Calculated properties

| Formula | Space group | Case | Method | Result |
|---|---|---|---|---|
| CdZn$_2$Te$_3$ | Cc, no. 9 | point defect Te$_\text{Zn}$, on the 4a site, fractional coordinates 0.0, 0.42, 0.0 | r2SCAN+rVV10 with HSE06 band edges | transition level above valence band (-1/-2) 1.57 eV; transition level below conduction band (-1/-2) 0.44 eV |
| BiBO3 | P21/c | Sn on Bi's site | r2SCAN with HSE06 band edges | transition level above valence band (+1/-1) 2.14 eV; transition level below conduction band (+1/-1) 2.29 eV |